Computed values

At the DFT (r2SCAN) level, V2RuIr5 (space group Pbam, orthorhombic) shows a volume of 14 Å³ per atom.
According to r²SCAN+rVV10, AsSe2 (25-2) (space group P2_1, monoclinic) has a surface energy of 0.3 J/m².